tetragonal Mg₄VO₅ (magnesium vanadium oxide) [I4/m, No. 87] by HSE06 hybrid DFT => ΔEf -2.73 eV per atom